Computed values

formula  symmetry  theory  result
CsHf2N3  #164  r2SCAN meta-GGA  volume of the conventional unit cell (6 atoms) 91.56 Å³
Cd2O3Zn  #44  SevenNet-0+D3(BJ) (machine-learned potential)  volume of the conventional unit cell 180.2 Å³; number of atoms in the cell 12; volume per atom 15.02 Å³
AgCu8  #162  GFN1-xTB (tight binding)  volume of the conventional unit cell (Z = 1) 130.5 Å³
Ba2CuInS4  #11  r2SCAN meta-GGA  volume of the conventional unit cell 417.8 Å³; number of formula units Z 2